{"formula": "Zn7Mo6O24", "sg": "P-1", "xc": "r2SCAN+U", "maximum local spin magnetic moment μ_spin within a sphere [Bohr magnetons]": 0.43}
{"formula": "ScPdB4", "sg": "Pbam", "xc": "DFT-r2SCAN", "product of resistivity and electron mean free path along the least favourable axis [×10⁻¹⁶ Ω m²]": 33.9}
{"formula": "NiTi2O5", "sg": "C2/c", "xc": "r2SCAN+U", "mean force-constant self-term for Ni [N/m]": 189, "mean force-constant self-term for Ti [N/m]": 356, "mean force-constant self-term for O [N/m]": 215}
{"formula": "NaCa2OsO6", "sg": "P21/c", "xc": "DFT-r2SCAN", "number of electrons in occupied 5d states per Os atom": 4.8, "osmium 5d band centre (filled states only, Fermi level at zero) [eV]": -6.57, "number of electrons in occupied 2p states per O atom": 5.0, "oxygen 2p band centre (filled states only, Fermi level at zero) [eV]": -3.57}
{"formula": "NaUGeO5", "sg": "C2/c", "xc": "r2SCAN+U shifted to the HSE06 gap", "optical absorption edge at 1 μm⁻¹ (direct transitions only) [eV]": 5.23, "theoretical onset–gap separation (E_onset − E_gap) [eV]": 1.31, "optical absorption edge at 10 μm⁻¹ (direct transitions only) [eV]": 5.48, "direct contribution to the absorption coefficient at 589 nm [per μm]": 0.00, "ideal solar conversion efficiency of a 0.5 micron thick PV cell without phonon-assisted absorption [%]": 0.0}
{"formula": "indium monoxide", "sg": "I4/mmm", "xc": "r2SCAN + SOC", "undoped conductivity σ divided by scattering time τ at 600 K [×10¹⁸ per Ω m s]": 0.00018, "undoped conductivity σ divided by scattering time τ at 900 K [×10¹⁸ per Ω m s]": 0.010}
{"formula": "Y5Sn4", "sg": "P63/mcm", "xc": "DFT-r2SCAN", "ε″ (interband, 3 eV)": 11, "ε″ (interband, 5 eV)": 10}
{"formula": "Cs2In3Cl5", "sg": "C2/m", "xc": "r2SCAN+rVV10", "E_above_hull [meV atom⁻¹]": 119, "cohesive energy of the solid [eV atom⁻¹]": 3.08, "ρ [g/cc]": 3.91}
{"formula": "TlMgPO4·6H2O", "sg": "Pmn21", "xc": "r2SCAN+rVV10", "number of electrons in occupied 6s states per Tl atom": 2.0, "centre of gravity of the occupied Tl 6s states with respect to the top of the valence band [eV]": -2.52, "number of electrons in occupied 6p states per Tl atom": 0.5, "centre of gravity of the occupied Tl 6p states with respect to the top of the valence band [eV]": -2.17, "number of electrons in occupied 1s states per H atom": 0.4, "centre of gravity of the occupied H 1s states with respect to the top of the valence band [eV]": -6.78}
{"formula": "La2Ni16Al", "sg": "R3m", "xc": "DFT-r2SCAN", "product of resistivity and electron mean free path along the least favourable axis [×10⁻¹⁶ Ω m²]": 20.1, "transport spin polarization [%]": 61}
{"formula": "pseudocubic Si3P4", "sg": "P-43m", "case": "H(i) defect, in the growth that favours it most", "xc": "r2SCAN with HSE06 band edges", "formation energy in the +1 charge state with the Fermi level at the valence band maximum [eV]": 0.26, "formation energy in the 0 charge state with the Fermi level at the valence band maximum [eV]": 1.24, "formation energy in the -1 charge state with the Fermi level at the valence band maximum [eV]": 2.83}
{"formula": "ScHfZr2N", "sg": "P4/mmm", "xc": "DFT-r2SCAN", "volume [Å^3/atom]": 19}
{"formula": "Ba3Cu2PuO9", "sg": "C2/m", "xc": "r2SCAN shifted to the HSE06 gap", "theoretical onset–gap separation (E_onset − E_gap) [eV]": 0.00, "optical absorption edge at 10 μm⁻¹ (direct transitions only) [eV]": 1.93, "direct contribution to the absorption coefficient at 589 nm [per μm]": 25, "ideal solar conversion efficiency of a 0.5 micron thick PV cell without phonon-assisted absorption [%]": 24.7}
{"formula": "NbTaCo3Ir", "sg": "R3m", "xc": "HSE12", "remark": "doubtful: it relaxed to a cell whose proportions differ from the given one's by over 8%", "theoretical E_gap [eV]": 0.0}
{"formula": "PtH2Cl6", "sg": "C2/c", "xc": "r2SCAN+rVV10 shifted to the HSE06 gap", "optical absorption edge at 1 μm⁻¹ (direct transitions only) [eV]": 2.91, "theoretical onset–gap separation (E_onset − E_gap) [eV]": 0.04, "optical absorption edge at 10 μm⁻¹ (direct transitions only) [eV]": 2.99, "direct contribution to the absorption coefficient at 589 nm [per μm]": 0.00, "ideal solar conversion efficiency of a 0.5 micron thick PV cell without phonon-assisted absorption [%]": 5.6}
{"formula": "Ti5Rh6Au", "sg": "Immm", "xc": "DFT-r2SCAN", "average interband contribution to Im(ε) in the 800–2500 nm range": 36}